DFT results

We ran DFT (r2SCAN) on CuMnS2 in R3m, #160 and found that its energy above the convex hull is 30 meV atom⁻¹, its cohesive energy (E_coh) is 3.94 eV per atom, its total DOS at the Fermi energy is 0.54 per eV per atom, its Sommerfeld constant without mass enhancement is 5.12 mJ/(mol K²) and its crystallographic density Dx is 4.01 g/cc.
When CaLaIr4Si4 in P4/mmm, #123 is calculated with DFT (r2SCAN), the energy above the convex hull is 4 meV atom⁻¹, the cohesive energy (E_coh) is 6.39 eV per atom, the total DOS at the Fermi energy is 0.31 per eV per atom, the Sommerfeld constant without mass enhancement is 7.4 mJ/(mol K²), the crystallographic density Dx is 10.26 g/cc and the ΔEf with SOC is -1.052 eV per atom.
When amorphous W70B18Nb12 is calculated with DFT (r2SCAN) (remark: a learned potential made the glass), the vibrational entropy at room temperature is 3.79 k_B per atom and the ZPE is 39.8 meV atom⁻¹.
When Sc3Zr3FeTe2 in P-62m, #189 is calculated with DFT (r2SCAN), the energy above the convex hull is 95 meV atom⁻¹, the cohesive energy (E_coh) is 4.81 eV per atom, the total DOS at the Fermi energy is 0.72 per eV per atom, the Sommerfeld constant without mass enhancement is 15.21 mJ/(mol K²), the crystallographic density Dx is 6.24 g/cc and the ΔEf with SOC is -0.543 eV per atom.
When ScMg7 in I4/mmm is calculated with DFT (r2SCAN), the energy above the convex hull is 0.0 meV atom⁻¹, the cohesive energy (E_coh) is 2.02 eV per atom, the total DOS at the Fermi energy is 0.52 per eV per atom, the Sommerfeld constant without mass enhancement is 9.76 mJ/(mol K²) and the crystallographic density Dx is 1.96 g/cc.
When PdAu3Zn4 in Pmma, #51 is calculated with DFT (r2SCAN), the energy above the convex hull is 7 meV atom⁻¹, the cohesive energy (E_coh) is 2.85 eV per atom, the total DOS at the Fermi energy is 0.26 per eV per atom, the Sommerfeld constant without mass enhancement is 4.88 mJ/(mol K²), the crystallographic density Dx is 13.11 g/cc and the ΔEf with SOC is -0.321 eV per atom.
When Ti2NbZn3(110) in P4/mmm, #123 (6.0 Å film) is calculated with PBEsol+DMFT (remark: doubtful: the k-mesh, or the interpolation on it, may be too coarse), the γel is 35.628 mJ/(mol K²).
We ran PBEsol+DMFT on ScNiLiAl in Imm2, #44 and found that its γel is 9.956 mJ/(mol K²).
We ran PBEsol+DMFT on YRu4Si6 in I-42m, #121 (-4.5% uniaxial strain along [110], other dimensions held) and found that its γel is 14.49 mJ/(mol K²).
We ran r2SCAN+rVV10 on Y2TeSe in R3m and found that its energy above the convex hull is 15 meV atom⁻¹, its cohesive energy (E_coh) is 5.31 eV per atom, its total DOS at the Fermi energy is 0.10 per eV per atom, its Sommerfeld constant without mass enhancement is 0.92 mJ/(mol K²), its crystallographic density Dx is 6.08 g/cc and its ΔEf with SOC is -1.830 eV per atom.
When B3PAsSb in P3m1, #156 is calculated with PET-OMAD-S (machine-learned potential), the lowest zone-centre optic mode frequency (negative when imaginary) is 96.14 cm-1, the average linear thermal expansion coefficient at room temperature is 3.478 ×10⁻⁶ K⁻¹, the basal-plane linear expansion coefficient α⊥ at room temperature is 3.805 ×10⁻⁶ K⁻¹, the linear thermal expansion coefficient parallel to the c axis at room temperature is 2.826 ×10⁻⁶ K⁻¹, the mode-averaged Grüneisen parameter at room temperature is 0.672 and the Cp at room temperature is 103.98 J/(mol K).
We ran DFT (r2SCAN) on Y3Pd2In2 in Cmmm, #65 and found that its energy above the convex hull is 51 meV atom⁻¹, its cohesive energy (E_coh) is 4.43 eV per atom, its total DOS at the Fermi energy is 0.49 per eV per atom, its Sommerfeld constant without mass enhancement is 8.12 mJ/(mol K²) and its crystallographic density Dx is 7.08 g/cc.
When Ni3Si in Fm-3m, #225 is calculated with PBEsol+DMFT, the γel is 7.572 mJ/(mol K²).
When Tb2S3 in Pnma, #62 is calculated with DFT (r2SCAN), the constant-volume heat capacity at 50 K is 31.5 J/(mol K), the constant-volume heat capacity at 100 K is 71.5 J/(mol K), the constant-volume heat capacity at 200 K is 105.5 J/(mol K), the constant-volume heat capacity at 298 K is 115.5 J/(mol K), the constant-volume heat capacity at 600 K is 122.0 J/(mol K) and the constant-volume heat capacity at 1000 K is 124.0 J/(mol K).
When C15 HfCo2 in Fd-3m is calculated with DFT (r2SCAN), the entropy of lattice vibrations at 50 K is 9.0 J/(mol K), the entropy of lattice vibrations at 100 K is 30.3 J/(mol K), the entropy of lattice vibrations at 200 K is 68.7 J/(mol K), the entropy of lattice vibrations at 298 K is 95.7 J/(mol K), the entropy of lattice vibrations at 600 K is 145.8 J/(mol K) and the entropy of lattice vibrations at 1000 K is 183.6 J/(mol K).
We ran DFT (r2SCAN) on Co4Ni in I4/m, #87 and found that its energy above the convex hull is 27 meV atom⁻¹, its cohesive energy (E_coh) is 4.70 eV per atom, its total DOS at the Fermi energy is 0.90 per eV per atom, its Sommerfeld constant without mass enhancement is 10.60 mJ/(mol K²) and its crystallographic density Dx is 9.14 g/cc.
When KNaSe in F-43m, #216 is calculated with DFT (LDA), the average linear thermal expansion coefficient at room temperature is 26.85 ×10⁻⁶ K⁻¹, the mode-averaged Grüneisen parameter at room temperature is 1.421, the Cp at room temperature is 74.97 J/(mol K) and the entropy at 298.15 K is 122.10 J/(mol K).
When MgGaAlS4 in I-4, #82 is calculated with DFT (r2SCAN), the entropy of lattice vibrations at 50 K is 14.7 J/(mol K), the entropy of lattice vibrations at 100 K is 50.4 J/(mol K), the entropy of lattice vibrations at 200 K is 121.8 J/(mol K), the entropy of lattice vibrations at 298 K is 177.8 J/(mol K), the entropy of lattice vibrations at 600 K is 290.5 J/(mol K) and the entropy of lattice vibrations at 1000 K is 378.0 J/(mol K).
When Y2Zn16In in R3m, #160 is calculated with DFT (r2SCAN), the energy above the convex hull is 11 meV atom⁻¹, the cohesive energy (E_coh) is 2.07 eV per atom, the total DOS at the Fermi energy is 0.18 per eV per atom, the Sommerfeld constant without mass enhancement is 8.2 mJ/(mol K²) and the crystallographic density Dx is 7.36 g/cc.
We ran DFT (r2SCAN) on Ni6PdCu5 in Immm, #71 and found that its energy above the convex hull is 104 meV atom⁻¹, its cohesive energy (E_coh) is 4.22 eV per atom, its total DOS at the Fermi energy is 0.98 per eV per atom, its Sommerfeld constant without mass enhancement is 27.6 mJ/(mol K²) and its crystallographic density Dx is 9.55 g/cc.
When LiMg(NH3)2(BH4)3 in P63/m, #176 is calculated with DFT (r2SCAN), the constant-volume heat capacity at 50 K is 42 J/(mol K), the constant-volume heat capacity at 100 K is 118 J/(mol K), the constant-volume heat capacity at 200 K is 210 J/(mol K), the constant-volume heat capacity at 298 K is 262 J/(mol K), the constant-volume heat capacity at 600 K is 380 J/(mol K) and the constant-volume heat capacity at 1000 K is 472 J/(mol K).
We ran PBEsol+DMFT on Hf5Ru in P4/mmm, #123 and found that its γel is 13.566 mJ/(mol K²).
When Sc4GaS3 in P63/mmc, #194 (element: Ga, at: M) is calculated with a learned potential, harmonic, at constant volume, without any electrons' part, on a structure that the potential relaxed and DFT didn't, the constant-volume heat capacity CV at 298 K (MLIP, harmonic approximation) is 178.4 J/(mol K).
We ran DFT-PBEsol on half-Heusler ScPtBi and found that its average linear thermal expansion coefficient at room temperature is 9.414 ×10⁻⁶ K⁻¹, its mode-averaged Grüneisen parameter at room temperature is 1.755, its Cp at room temperature is 72.75 J/(mol K) and its entropy at 298.15 K is 114.81 J/(mol K).